DFT results

crystal & method & result \\
\hline
In0.5Ga0.5P/In0.6875Al0.1875Ga0.125P on GaAs(001) & HSE06+SOC & conduction band offset of In$_{0.6875}$Al$_{0.1875}$Ga$_{0.125}$P with respect to In$_{0.5}$Ga$_{0.5}$P -0.00641 eV; valence band offset of In$_{0.5}$Ga$_{0.5}$P with respect to In$_{0.6875}$Al$_{0.1875}$Ga$_{0.125}$P 0.0286 eV; computed band gap of In$_{0.5}$Ga$_{0.5}$P 1.94 eV; computed band gap of In$_{0.6875}$Al$_{0.1875}$Ga$_{0.125}$P 1.96 eV \\
In$_{0.25}$Al$_{0.5625}$Ga$_{0.1875}$As$_{0.5}$Sb$_{0.5}$/InAs on InAs(110) & HSE06+SOC & conduction band offset of InAs with respect to In$_{0.25}$Al$_{0.5625}$Ga$_{0.1875}$As$_{0.5}$Sb$_{0.5}$ -0.898 eV; valence band offset of In$_{0.25}$Al$_{0.5625}$Ga$_{0.1875}$As$_{0.5}$Sb$_{0.5}$ with respect to InAs 0.173 eV; computed band gap of In$_{0.25}$Al$_{0.5625}$Ga$_{0.1875}$As$_{0.5}$Sb$_{0.5}$ 1.025 eV; computed band gap of InAs 0.300 eV \\
InAs0.5P0.5/In0.1875Al0.8125As on InP(001) & HSE06+SOC & conduction band offset of In$_{0.1875}$Al$_{0.8125}$As with respect to InAs$_{0.5}$P$_{0.5}$ 0.710 eV; valence band offset of InAs$_{0.5}$P$_{0.5}$ with respect to In$_{0.1875}$Al$_{0.8125}$As 0.209 eV; computed band gap of InAs$_{0.5}$P$_{0.5}$ 0.834 eV; computed band gap of In$_{0.1875}$Al$_{0.8125}$As 1.75 eV \\
Si/GeSn (9.375% Sn) on Si$_{0.6875}$Ge$_{0.3125}$(001) & HSE06+SOC & conduction band offset of Ge$_{0.90625}$Sn$_{0.09375}$ with respect to Si 0.515 eV; valence band offset of Si with respect to Ge$_{0.90625}$Sn$_{0.09375}$ -1.11 eV; computed band gap of Si 0.918 eV; computed band gap of Ge$_{0.90625}$Sn$_{0.09375}$ 0.328 eV \\